- monoclinic potassium thorium oxide K4ThO4 in C2/m, no. 12: r2SCAN shifted to the HSE06 gap refractive index at 589 nm for light polarized at 29° to a 1.75, b-axis refractive index at 589 nm 1.77, index of refraction at 589 nm for light polarized 60° from the c-axis 1.81
- In4Ga3Sn in Pc: DFT-r2SCAN mean Bader atomic volume of indium 25.1 Å^3, mean Bader atomic volume of gallium 21.0 Å^3, mean Bader atomic volume of tin 27.6 Å^3
- CdAsP in I212121: HSE06 + SOC thermoelectric power of the undoped crystal at 600 K -375 μV K⁻¹, thermoelectric power of the undoped crystal at 900 K -276 μV K⁻¹
- monoclinic ordered SiSe0.5S1.5 in Cm, no. 8, selenium-on-sulfur antisite (Se_S), site 2a at 0.62 0 0.32, in the growth that favours it most: r2SCAN+rVV10 with HSE06 band edges formation energy E_f of the defect with charge +1 for a Fermi level at the top of the valence band -0.17 eV, formation energy E_f of the defect with charge 0 for a Fermi level at the top of the valence band 0.02 eV
- InSbSe3 in P21/m: r2SCAN+rVV10 heat of formation -0.48 eV atom⁻¹
- V12AlSn3 in Pmmm: DFT-r2SCAN maximum ρλ over the transport axes 53.5 ×10⁻¹⁶ Ω m²
- Sc2BiO in P4/nmm, (001) surface: DFT-r2SCAN E_surf 0.53 J/m²
- cubic Sc2O3 in Ia-3, F on O's site next to F on O's site: DFT-HSE06 binding energy E_b (energy cost of separating the pair) for F_O• + F_O• ⇌ (F_O–F_O)•• -0.24 eV, binding energy E_b (energy cost of separating the pair) for F_O× + F_O× ⇌ (F_O–F_O)× 0.30 eV, binding energy E_b (energy cost of separating the pair) for F_O′ + F_O× ⇌ (F_O–F_O)′ 0.29 eV, binding energy E_b (energy cost of separating the pair) for F_O′ + F_O′ ⇌ (F_O–F_O)′′ 0.02 eV
- tetragonal intermetallic Dy2Au2Sn in P42/mnm, no. 136: DFT-r2SCAN σ_abs/V for a small spherical nanoparticle in water at λ = 400–700 nm 16 μm²/μm³, σ_abs/V for a small spherical nanoparticle in water at λ = 700–1350 nm 4.1 μm²/μm³
- rhombohedral ZnInSbSe in R3m, no. 160: r2SCAN+rVV10, harmonic lowest zone-centre optical mode frequency calculated with r2SCAN (negative if imaginary) 37 cm^-1, ω_max(Γ) (r2SCAN, no LO-TO splitting) 199 cm^-1, r2SCAN frequency of the softest cell-doubling mode (imaginary shown as negative) 23 cm^-1, highest r2SCAN phonon frequency 211 cm^-1, ⟨ω_ph⟩ (r2SCAN) 125 cm^-1, ratio of upper to lower edge energy of the lowest-energy phonon gap with the r2SCAN meta-GGA (taken as 1 if gapless) 1
- monoclinic Ag2Al2TeSe3 in C2, no. 5, at 300 K: r2SCAN+rVV10 median mean free path Λ of thermal energy carriers 6.5 nm, median group velocity v_g of the heat carriers 1.4 km/s, thermal-conductivity-weighted median phonon lifetime 5.1 ps
- monoclinic calcium vanadium oxide Ca2VO4 in P21/c, no. 14: r2SCAN+U largest spin magnetic moment in an atom-centered sphere 0.68 Bohr magnetons, ΔE (lowest non-altermagnetic order minus lowest altermagnetic order) -4.3 meV per magnetic atom
- CeCdAsN in P4/nmm: r2SCAN shifted to the HSE06 gap computed E_onset − E_g 0.06 eV, direct absorption onset at α = 10 μm⁻¹ 1.20 eV, α at 589 nm (direct transitions only) 39 per μm, ideal solar conversion efficiency of a 0.5 micron thick PV cell without phonon-assisted absorption 25.5 %
- tetragonal Mg2NF in I41/amd, no. 141, at 600 K: DFT-r2SCAN single-grain lattice thermal conductivity κ_l (a axis, 100 nm grain) 5.2 W/(m·K), single-grain lattice thermal conductivity κ_l (b axis, 100 nm grain) 5.2 W/(m·K), grain-interior phonon thermal conductivity parallel to c at 100 nm grain size 3.3 W/(m·K)
- rhombohedral nickel indium sulfide Ni3In2S2 in R-3m, no. 166: PBEsol with the coupling to phonons Sommerfeld constant γ 10.54 mJ/(mol K²)
- hexagonal strontium silver phosphide SrAgP in P63/mmc, no. 194, (10-12) surface: RPBE DFT-RPBE adsorption energy E_ads of C 4.32 eV
- monoclinic intermetallic Ni4IrSn in C2/m, no. 12: DFT-r2SCAN absolute local spin moment on Ni including SOC 0.00 Bohr magnetons, absolute local spin moment on Ir including SOC 0.00 Bohr magnetons
- RuTi on amorphous HfO2: DFT-r2SCAN (remark: a learned potential made the glass) work function of the separated electrode 3.74 eV, work of separation W_sep without relaxation 3.14 J/m²
- cubic niobium cobalt nitride Nb4Co2N in Fd-3m, no. 227: DFT-r2SCAN rigidity modulus 103 GPa, modulus of elasticity 269 GPa, Poisson ratio 0.31, mass density 8.57 g/cm3, bulk modulus under hydrostatic loading 231 GPa, A^U 0.00
- Cmc21 Ag2GeS3(100) on C2/c Nb2O5(001): r2SCAN+rVV10 work of separation 0.226 J/m², shortest interatomic distance across the interface 2.51 Å, interface dipole potential step ΔV 0.0138 eV
- rhombohedral ordered AlP0.75As0.25 in R3m, no. 160: DFT (LDA) reciprocal of the direction-averaged inverse hole effective mass 0.336 m_e
- NaLuS2(10-14)/tetragonal BaTiO3(110) heterostructure, lattice match 3: r2SCAN+rVV10 with HSE06 band edges barrier height for holes going from the film to the substrate 1.93 eV, barrier height for electrons going from the substrate to the film 1.89 eV
- rhombohedral intermetallic Ta6Mn7 in R-3m, no. 166: DFT-r2SCAN V/N 14.9 Å3/atom
- tetragonal ErZnAsO in P4/nmm, no. 129: DFT-r2SCAN mean net atomic charge of Er from Bader analysis 2.11 e, mean net atomic charge of Zn from Bader analysis 0.51 e, mean net atomic charge of As from Bader analysis -1.21 e, mean net atomic charge of O from Bader analysis -1.41 e